Simulation summary

crystal & symmetry & case & theory & remark & calculated electronic band gap [eV] & expt. \\
\hline
Cs2K2TeSe & Imma & - & HSE06 & - & 2.80 & - \\
Pb2Ca2Sb2Se & I4/mmm & - & WC & doubtful: the gap is so narrow that the bands may be crossed or inverted & 0.10 & - \\
Pb4Se2STe & Cmmm & - & mTASK & - & 1.36 & - \\
hexagonal CrSi2 & - & -3.6% strain along [0001], no Poisson relaxation & HSE06 & - & 1.20 & unstrained CrSi2 (P6222): band gap = 0.3 eV (approximate) \\
NdPtSb & P63mc & - & HSE06 & 4f levels left out & 0.00 & - \\
ordered Hg0.2Zn0.8Se0.2Te0.8 & Cm & - & DSH & - & 1.60 & - \\
ordered Hf0.25Zr0.5Ti0.25O2 & C222 & +3% (010) biaxial strain & TASK & - & 3.64 & - \\
TlAsSe2 & P21/c & geometry optimized at the r²SCAN+rVV10 level & PBE0 & it relaxed far from the starting structure & 2.05 & - \\
YRuO4(O2)Cl & P2/m & - & r2SCAN+rVV10 & - & 0.00 & - \\
La2CuBi4 & P-4m2 & - & r2SCAN+rVV10 & - & 0.00 & - \\
Rb3Cr(OH)6 & R-3c & - & HSE06 & - & 4.42 & - \\
MnAu6Zn & P21/m & - & r2SCAN & - & 0.00 & - \\
CsMgPdF5 & Imma & - & PBE0 & - & 4.12 & - \\
CuIn & C2/m & - & HSE06 & - & 0.00 & - \\
Sc4Sb3Se & Pm-3m & - & HSE06 & - & 0.00 & - \\
PrPmO2S & P3m1 & - & HSE06 & 4f levels left out & 3.94 & - \\
HfNb2Sb & Cmcm & (001) facet, 7.1 Å slab & HSE06 & - & 0.00 & - \\
Zn2CoO4 & I-42d & - & r2SCAN+U & - & 1.15 & - \\
HfSnPtSe6 & P3m1 & - & LDA & doubtful: the gap is so narrow that the bands may be crossed or inverted & 0.04 & - \\
Co2MnSi & P4/mmm & - & r2SCAN & - & 0.00 & Co2MnSi (full-Heusler, Fm-3m): band gap = 0 eV (metallic, no gap) \\
C5H5NO & P41212 & at 2 gigapascals & MS1 & - & 3.43 & - \\
LiMgZrAu & F-43m & - & HSE06 & - & 0.60 & - \\
Rb2ZrCl8 & C2/m & - & HSE06 & - & 4.17 & - \\
ordered Mg0.25Zn0.75Se & Amm2 & - & HSE06 & - & 2.67 & - \\